Calculations on ScPtIn4 (Cmcm, no. 63) with DFT-r2SCAN yield a ħω_p of 3.87 eV, a root mean square (RMS) electron velocity on the Fermi surface of 6.99 ×10⁵ m/s, a ρλ of 23.8 ×10⁻¹⁶ Ω m², a minimum plasma frequency of 2.90 eV, a maximum plasma energy ħω_p of 4.66 eV and a resistivity–mean free path product along the best axis of 16.7 ×10⁻¹⁶ Ω m². Calculations on BaSr2Zn2Ga2 (R-3m, no. 166) with r²SCAN+rVV10 yield a ħω_p of 3.03 eV, a root mean square (RMS) electron velocity on the Fermi surface of 4.16 ×10⁵ m/s, a ρλ of 26.8 ×10⁻¹⁶ Ω m², a minimum plasma frequency of 2.02 eV, a maximum plasma energy ħω_p of 3.43 eV and a resistivity–mean free path product along the best axis of 22.1 ×10⁻¹⁶ Ω m².